DFT results

Formula; Space group; Functional; Shortest Ca–X distance (X in the first shell) [Å]; d_max from Ca to its first coordination shell [Å]
Ca2MoO5; C2; HSE; 2.271; 2.640